Simulation summary

AgNa3SSb4Se7 (space group #8) by PET-OMat-S (machine-learned potential) -> volume of the conventional unit cell (32 atoms) 837.8 Å³
InV5 (space group #65) by r2SCAN+SOC -> unit cell volume (Z = 2) 173.7 Å³
NaAu2N (space group P4/mmm) by RPBE -> unit-cell volume (Z = 1) 91.76 Å³
Co2CuNi2 (space group #71) by MACE-MPA-0 (machine-learned potential) -> conventional cell volume 111.4 Å³, number of atoms in the cell 10
As2Ge3P4Si3 (space group #8) by SevenNet-0+D3(BJ) (machine-learned potential) -> cell volume (24 atoms) 504.8 Å³
AlAuS4Zn2 (space group #166) by r²SCAN -> cell volume (hexagonal axes) 474.5 Å³, number of atoms in the cell 24
strontium tin oxide (space group #127) by PBE -> volume of the conventional unit cell 140.6 Å³, number of atoms in the cell 10
Bi3Cl5O2 (space group #2) by HSE06+D3 -> cell volume V (Z = 2) 461.0 Å³
cubic GaS8V4 by PBEsol -> unit cell volume (52 atoms) 859.3 Å³
AgCs3Cu3K (space group #25) by r²SCAN -> volume of the conventional unit cell 303.3 Å³, number of formula units Z 1
fcc elemental ruthenium by MACE-MPA-0 (machine-learned potential) -> conventional cell volume (4 atoms) 56.14 Å³
F4GeSn (space group #4) by r2SCAN+rVV10 -> unit cell volume 191.6 Å³, number of formula units Z 2
half-Heusler BiLuPt (space group #216) by PET-OMAD-S (machine-learned potential) -> unit cell volume (12 atoms) 286.1 Å³, volume per atom 23.85 Å³
MgPt5Al2 (space group I4/mmm) by r²SCAN -> unit cell volume (Z = 2) 237.2 Å³
Ba2CaNbO6 (space group #225) by r²SCAN -> unit-cell volume (Z = 4) 616.4 Å³
silver bismuthate (space group #148) by PBEsol -> unit cell volume (hexagonal axes) 432.8 Å³, number of atoms in the cell 30
L12 Ir3U by HISS -> unit-cell volume 63.38 Å³, number of atoms in the cell 4
BaCaO6Sn2 (space group #123) by PBE -> unit cell volume (10 atoms) 140.5 Å³, volume per atom 14.05 Å³
Co2NiP6Si3 (space group #5) by HSE06 -> unit cell volume 390.0 Å³, number of atoms in the cell 24
MgSnN2 (space group Pna21) by r²SCAN -> unit cell volume (Z = 4) 222.8 Å³, volume per atom 13.92 Å³
Ba2PSb2Sc2 (space group #139) by r2SCAN+rVV10 -> unit cell volume 433.3 Å³, number of formula units Z 2
AsKSn (space group #186) by r2SCAN+rVV10 -> volume of the unit cell 185.9 Å³, number of atoms in the cell 6
ordered In0.5Ga0.5As (space group #156) by PBEsol+SOC -> volume of the conventional unit cell (4 atoms) 101.5 Å³
InGaTiAs3 (space group P3m1) by SevenNet-0 (machine-learned potential) -> cell volume V (Z = 1) 153.6 Å³